{"compound": "SiC", "space_group": "P63mc", "system": "(10-10) surface, ending in SiC (out of Si5C5) over Si4C4 (out of Si5C5) and Si6C6", "method": "r²SCAN", "work function Φ [eV]": 4.77, "observed": "SiC (hexagonal, P63mc): work function = 4.4 eV (300 K)"}
{"compound": "Fe3Ir2", "space_group": "C2/m, No. 12", "system": "(31-1) face", "method": "r²SCAN", "work function Φ [eV]": 4.89}
{"compound": "BaZr2N3", "space_group": "P-3m1, No. 164", "system": "(01-13) face", "method": "r²SCAN", "work function Φ [eV]": 2.29}
{"compound": "VB3", "space_group": "R-3m", "system": "(0001) surface, ending in B over B and V", "method": "r²SCAN", "work function Φ [eV]": 5.46}
{"compound": "Ag2GaAl6", "space_group": "C2/m, No. 12", "system": "(100) face, 16.9 Å film", "method": "HSE06", "work function Φ [eV]": 4.08}
{"compound": "NiAg8", "space_group": "I4/mmm, No. 139", "system": "(110) face, 6.0 Å film", "method": "LDA", "work function Φ [eV]": 4.57}
{"compound": "VW3", "space_group": "Fm-3m", "system": "(211) surface", "method": "r²SCAN", "work function Φ [eV]": 4.21}
{"compound": "Sc3IrGa2", "space_group": "P4/mmm, No. 123", "system": "(100) face, outermost layer 3 Sc, subsurface IrGa2", "method": "r²SCAN", "work function Φ [eV]": 3.73}
{"compound": "Nb2CSTe", "space_group": "P3m1, No. 156", "system": "two-dimensional crystal, 2 layers", "method": "TASK", "remark": "doubtful", "work function Φ [eV]": 5.85}
{"compound": "SrRu2As2", "space_group": "I4/mmm, No. 139", "system": "(001) face", "method": "PBEsol", "work function Φ [eV]": 1.64}
{"compound": "Sc2Pt2In", "space_group": "P4/mbm, No. 127", "system": "(110) face, outermost layer 2 In, subsurface Sc", "method": "r²SCAN", "work function Φ [eV]": 4.31}
{"compound": "TaNi4Pd", "space_group": "F-43m, No. 216", "system": "(110) face, outermost layer TaNi2Pd, subsurface 2 Ni", "method": "r²SCAN", "work function Φ [eV]": 4.50}
{"compound": "ThTa3Ni2", "space_group": "P6/mmm", "system": "(21-30) surface, no spin", "method": "r²SCAN", "work function Φ [eV]": 3.68}
{"compound": "Heusler Co2VAl", "system": "(100) face, outermost layer 2 Co, subsurface VAl", "method": "r²SCAN", "work function Φ [eV]": 4.19}
{"compound": "NiRhF6", "space_group": "R-3, No. 148", "system": "(0001) face, outermost layer 3 F, subsurface Rh", "method": "r²SCAN", "work function Φ [eV]": 8.93}
{"compound": "BaIrP", "space_group": "P2_13, No. 198", "system": "(100) face, outermost layer Ir, subsurface Ba", "method": "r²SCAN", "work function Φ [eV]": 2.28}
{"compound": "MnRh4Ge2", "space_group": "R-3m, No. 166", "system": "(01-15) face", "method": "r²SCAN", "work function Φ [eV]": 4.62}
{"compound": "Ti3P-type Nb3Si", "system": "(110) face", "method": "r²SCAN", "work function Φ [eV]": 3.66}
{"compound": "Mg3Y3PtPd2", "space_group": "P-62m, No. 189", "system": "(10-10) face, 6.3 Å film", "method": "PBEsol", "work function Φ [eV]": 3.22}
{"compound": "Sr5Bi3", "space_group": "P63/mcm", "system": "(11-21) surface", "method": "PBEsol", "work function Φ [eV]": 2.47}
{"compound": "La2IrGa10", "space_group": "I4/mmm, No. 139", "system": "(116) face, outermost layer Ga, subsurface 3 Ga", "method": "r²SCAN", "work function Φ [eV]": 4.15}
{"compound": "Ba4InIrO8", "space_group": "Cmmm, No. 65", "system": "(041) face, outermost layer BaO, subsurface 2 O", "method": "r²SCAN", "work function Φ [eV]": 2.99}
{"compound": "Sc3MgRh4", "space_group": "R-3m", "system": "(01-18) surface", "method": "r²SCAN", "work function Φ [eV]": 4.04}
{"compound": "SrPdAuAs2", "system": "(100)-oriented film, about 9 Å thick (on the ordered crystal's own axes), with Ag for the outermost Au", "method": "HSE06", "work function Φ [eV]": 4.07}